1. Sn2Cu2O5 [#1]: r²SCAN+rVV10 maximum atomic magnetic moment μ_max 0.59 μB, saturation magnetization 0.00 T, absolute value of the spin polarization at E_F 3 %, min(E_non-FM) − E_FM -50 meV per magnetic atom